| Formula | Space group | Theory | Result |
|---|---|---|---|
| calcium bismuth telluride CaBi2Te4 | R-3m | HSE06+D3 | volume of the unit cell (hexagonal axes) 676.2 Å³; number of atoms in the cell 21 |
| PtInSn | Pmmn | GGA-PBEsol | volume of the unit cell 262.5 Å³; number of formula units Z 4 |
| ordered PbTe0.5Se0.5 | P4/mmm | PET-MAD-S 1.6 (machine-learned potential) | volume of the unit cell 130.0 Å³; number of atoms in the cell 4 |
| manganese iron selenide MnFeSe2 | Cm | r2SCAN+rVV10 | volume of the unit cell (Z = 2) 186.5 Å³; volume per atom 23.31 Å³ |
| potassium silver zirconium selenide K2Ag2ZrSe4 | C222 | r2SCAN+rVV10 | volume of the unit cell 509.2 Å³; number of formula units Z 2 |
| uranium iron carbide UFe4C4 | I4/m | SevenNet-l3i5 (machine-learned potential) | volume of the unit cell (Z = 2) 180.4 Å³ |
| SrHSCl | P6_3mc | GGA-PBEsol | volume of the unit cell (8 atoms) 210.2 Å³ |
| zinc titanium bromide ZnTiBr6 | Fm-3m | PBEsol+U | volume of the unit cell (Z = 4) 1019 Å³ |
| Y2HfN3 | P-3m1 | r2SCAN meta-GGA | volume of the unit cell 80.52 Å³; number of atoms in the cell 6; volume per atom 13.42 Å³ |
| H2Si3O5 | Ama2 | r2SCAN meta-GGA | volume of the unit cell 924.0 Å³; number of formula units Z 4 |
| indium scandium manganese oxide InScMn2O6 | P-3m1 | PET-OMat-S (machine-learned potential) | volume of the unit cell 118.7 Å³; number of formula units Z 1 |
| Rh-Cu-Al compound Rh2CuAl | Fm-3m | HSE06 hybrid DFT | volume of the unit cell (16 atoms) 206.9 Å³ |
| sodium tantalum niobium oxide Na2TaNbO6 | R3 | MACE-MPA-0 (machine-learned potential) | volume of the unit cell (hexagonal axes, 30 atoms) 372.2 Å³ |
| indium copper oxide InCu3O2 | R-3m | MACE-MPA-0 (machine-learned potential) | volume of the unit cell (hexagonal axes, Z = 3) 287.8 Å³; volume per atom 15.99 Å³ |
| Nb | Fm-3m | r2SCAN meta-GGA | volume of the unit cell 74.68 Å³; number of atoms in the cell 4 |
| cesium lead mercury bromide Cs2PbHgBr6 | P4/mmm | PET-OMat-S (machine-learned potential) | volume of the unit cell (Z = 1) 400.6 Å³ |